compound, symmetry, case, theory, remark, result
Ni6V7, "R-3m, no. 166", "substitutional hafnium impurity at the vanadium site (Hf_V) (6-fold site), sublattice concentration 1/28", HSE06, -, density of electronic states g(E) within roughly 0.4 eV on either side of the Fermi level 0.832 states/eV per atom
La2Pd3IrSn4, C222, -, r²SCAN, -, density of electronic states g(E) within roughly 0.4 eV on either side of the Fermi level 0.553 states/eV per atom
Nb4Pb4BiSb3, I4mm, -, r²SCAN, -, density of electronic states g(E) within roughly 0.4 eV on either side of the Fermi level 0.381 states/eV per atom
Ga5RuSc, "P4/mmm, no. 123", "neutral antisite gallium on the scandium sublattice (GaSc), 28 atoms per supercell", PBEsol, -, density of electronic states g(E) within roughly 0.4 eV on either side of the Fermi level 0.416 states/eV per atom
Pt4Cr, "P-1, no. 2", -, BEEF-vdW, -, density of electronic states g(E) within roughly 0.4 eV on either side of the Fermi level 1.199 states/eV per atom; highest spin magnetic moment among all atomic sites 2.459 Bohr magnetons
Sc6N3S2O, C2/m, -, r²SCAN, -, density of electronic states g(E) within roughly 0.4 eV on either side of the Fermi level 0.296 states/eV per atom
1T-niobium disulfide, "P-3m1, no. 164", -, r2SCAN+rVV10, -, density of electronic states g(E) within roughly 0.4 eV on either side of the Fermi level 0.518 states/eV per atom
Ga8CoLa2, "P4/mmm, no. 123", -, LDA, -, density of electronic states g(E) within roughly 0.4 eV on either side of the Fermi level 0.431 states/eV per atom
UOs3B2, P6/mmm, "Ir substituting for Os, 11.1% Ir", PBEsol, -, density of electronic states g(E) within roughly 0.4 eV on either side of the Fermi level 0.773 states/eV per atom; spin polarization P close to the Fermi level 27.73 %; M_tot per cell 3.526 Bohr magnetons; highest spin magnetic moment among all atomic sites 1.206 Bohr magnetons
AlGa3Sr2, "P-6m2, no. 187", "neutral aluminum vacancy (VAl), 24 atoms per supercell", PBEsol, -, density of electronic states g(E) within roughly 0.4 eV on either side of the Fermi level 0.516 states/eV per atom
Co3MoTi2Si3, "Amm2, no. 38", -, TM, -, density of electronic states g(E) within roughly 0.4 eV on either side of the Fermi level 0.762 states/eV per atom
Pt5PdAg2, "Amm2, no. 38", -, r2SCAN-L, -, density of electronic states g(E) within roughly 0.4 eV on either side of the Fermi level 1.094 states/eV per atom; enthalpy of mixing ΔH_mix from the Amm2 end members Ag3Pt5 and Pd3Pt5 -8.561 meV per atom
AlIr2TiY, "I-4m2, no. 119", "neutral yttrium vacancy (VY), 25 atoms per supercell", r²SCAN, -, density of electronic states g(E) within roughly 0.4 eV on either side of the Fermi level 0.634 states/eV per atom
Ta2NbTi2C5, "R-3m, no. 166", -, r2SCAN+D3(BJ)-ATM, -, density of electronic states g(E) within roughly 0.4 eV on either side of the Fermi level 0.280 states/eV per atom
SrPd2Ga5, Immm, "La substituting for Sr, 1 in 4", HSE06, -, density of electronic states g(E) within roughly 0.4 eV on either side of the Fermi level 0.252 states/eV per atom
Co7Hf4Ge6, "Im-3m, no. 229", "substitutional indium impurity at the hafnium site (InHf), sublattice concentration 1/8", LDA, -, density of electronic states g(E) within roughly 0.4 eV on either side of the Fermi level 0.518 states/eV per atom
Hf3TiSe5Te3, P3m1, at 4 GPa, BEEF-vdW, -, density of electronic states g(E) within roughly 0.4 eV on either side of the Fermi level 0.318 states/eV per atom
GaAlAg2Sc2, "Amm2, no. 38", -, PBEsol, -, density of electronic states g(E) within roughly 0.4 eV on either side of the Fermi level 0.661 states/eV per atom; largest normal-mode wavenumber at the simulation cell's Brillouin-zone center 311.2 cm^-1
Sn8Ge7Si, P1, -, BEEF-vdW, doubtful, density of electronic states g(E) within roughly 0.4 eV on either side of the Fermi level 0.120 states/eV per atom
VMo2WSe8, "P3m1, no. 156", "neutral selenium interstitial (Se_i), 36 atoms per supercell", rVV10, -, density of electronic states g(E) within roughly 0.4 eV on either side of the Fermi level 0.226 states/eV per atom; spin polarization P close to the Fermi level -21.93 %; M_tot per cell 2.553 Bohr magnetons; highest spin magnetic moment among all atomic sites 0.785 Bohr magnetons
Cu4Ca3, "R-3, no. 148", "substitutional silver impurity at the copper site (AgCu) (site 1 of 3), sublattice concentration 1/16", r²SCAN, -, density of electronic states g(E) within roughly 0.4 eV on either side of the Fermi level 0.445 states/eV per atom
CrCoGa, I4mm, -, PBEsol, -, density of electronic states g(E) within roughly 0.4 eV on either side of the Fermi level 0.922 states/eV per atom; spin polarization P close to the Fermi level 4.64 %; highest spin magnetic moment among all atomic sites 0.092 Bohr magnetons
Ti6C5N, "C2/m, no. 12", -, AM05, -, density of electronic states g(E) within roughly 0.4 eV on either side of the Fermi level 0.207 states/eV per atom
Pd2RbF5, "Imma, no. 74", "neutral rubidium vacancy (VRb), 32 atoms per supercell", HSE06, "doubtful: the run may have ended in a false, metastable or unconverged electronic or spin state", density of electronic states g(E) within roughly 0.4 eV on either side of the Fermi level 0.251 states/eV per atom